| Crystal | Symmetry | Functional | Width of the photon-energy range with hyperbolic dispersion [eV] | avg. Im ε_inter for λ from 800 to 2500 nm |
|---|---|---|---|---|
| Sc₅Ag₄Au | P4/mmm, tetragonal | r2SCAN | 0.00 | 16 |
| ScHf₂Pt₃ | Pmmn, orthorhombic | r2SCAN | 0.00 | 35 |
| BiZrS₂ | R3̄m, rhombohedral | r2SCAN | 0.00 | 15 |
| VRh₈Ga₂ | C2/m, monoclinic | r2SCAN | 0.00 | 90 |
| CaPt₂GeSi | P4/nmm, tetragonal | r2SCAN | 0.00 | 40 |
| RaTc₂P₂ | I4/mmm, tetragonal | r2SCAN | 0.00 | 18 |
| Ag₅Zn₂ | C2/c, monoclinic | r2SCAN | 0.00 | 38 |
| TaMo | P2₁/m, monoclinic | r2SCAN | 0.00 | 41 |
| Hf₃SnCN | P3̄m1, trigonal | r2SCAN | 0.00 | 38 |
| CsCo₂S₂ | I4/mmm, tetragonal | r2SCAN | 0.28 | 3.4 |
| Ni₃Zn₂Al₂ | R3̄m, rhombohedral | r2SCAN | 0.00 | 30 |
| Sn₄SbTeSe₂ | P2/m, monoclinic | r2SCAN+rVV10 | 0.00 | 26 |
| Fe₂IrZn | P4/mmm, tetragonal | r2SCAN | 0.00 | 34 |
| La4Au | I4/mmm | r2SCAN | 0.00 | 37 |
| MnPt₅Ge | P4/mmm, tetragonal | r2SCAN | 0.00 | 29 |
| B19 Mg₀.₅Cd₀.₅ | - | r2SCAN | 0.00 | 65 |
| Ti6NiP2 | P-62m | r2SCAN | 0.00 | 38 |
| Ca₂LaY | P4mm, tetragonal | r2SCAN | 0.00 | 41 |
| TiGe | Cmcm, orthorhombic | r2SCAN | 0.00 | 35 |
| La2Pd3InAl4 | P-4m2 | r2SCAN | 0.00 | 35 |
| HfZr₂TiO | P4/mmm, tetragonal | r2SCAN | 0.00 | 30 |
| BaAg₂Al₂ | I4/mmm, tetragonal | r2SCAN | 0.00 | 27 |
| MgAu₂Ga₃ | Immm, orthorhombic | r2SCAN | 0.00 | 58 |
| TmZnAl | P6₃/mmc, hexagonal | r2SCAN | 0.00 | 20 |